We ran a dielectric-dependent hybrid + spin-orbit coupling on the KxAg1−xNbO3 (x = 0.5)/BaxSr1−xTiO3 (x = 0.5) interface grown on Ba0.5Sr0.5TiO3(001) and found that its valence-band edge of K0.5Ag0.5NbO3 above that of Ba0.5Sr0.5TiO3 is 0.060 eV, its calculated E_g(K0.5Ag0.5NbO3) is 2.721 eV and its calculated E_g(Ba0.5Sr0.5TiO3) is 3.286 eV.